Computed values

r²SCAN run on NH4AgWS4 (space group I-4, no. 82) finished: powder SHG coefficient = 16.1 pm/V, largest second-harmonic generation d coefficient for all-parallel polarisations = 22.0 pm/V, nonlinear optical Miller delta δM = 0.246 pm/V
r²SCAN run on α-NaVO3 (space group C2/c) finished: powder SHG coefficient = 0.00 pm/V, largest second-harmonic generation d coefficient for all-parallel polarisations = 0.00 pm/V